| formula | space group | case | method | remark | result |
|---|---|---|---|---|---|
| tetragonal titanium nitride fluoride | P4/nmm, #129 | - | hybrid DFT (HSE06) | - | calculated energy gap 1.52 eV |
| cubic C3 Hf1 Zr3 | Pm3̄m, #221 | - | DFT (r2SCAN) | - | volumetric mass density 7.94 g/cm³; formation energy with respect to competing phases 128 meV/atom; energy of cohesion 7.43 eV per atom; density of states at the Fermi level 0.26 per eV per atom |
| orthorhombic As4 Hf1 Ni8 Zr1 | Cmmm, #65 | ε_biax = -1% in the (100) plane | DFT-PBEsol | - | N(E) within ~0.4 eV of EF 0.706 states/eV per atom; E_strained − E_unstrained 2.694 meV/atom; average in-plane normal stress (+ tensile, − compressive) -3.246 GPa |
| interface between Ni₃Ru and HfSiO₄ | - | - | r2SCAN with HSE06 band edges | a learned potential made the glass; doubtful | ΦBp 4.11 eV |
| tetragonal Ag2 B1 Ga1 Se4 | I4̄, #82 | (121) surface | r2SCAN+rVV10 | - | surface energy 0.55 J/m^2 |
| Mg2GeSiN4 | Pmn21 | - | DFT (r2SCAN) | - | static dielectric constant κ 8.5 |
| RaSr2Se3 | P-3m1 | -1% biaxial strain in the (11-20) plane | DFT-PBEsol | without LO-TO splitting | ω_max(Γ) 178 1/cm |
| amorphous C58B42 at 1.859 g/cm³ | - | - | r2SCAN+rVV10 | a learned potential made the glass | harmonic lattice specific heat CV at 500 K 1.49 J/g·K; harmonic lattice specific heat CV at 600 K 1.65 J/g·K |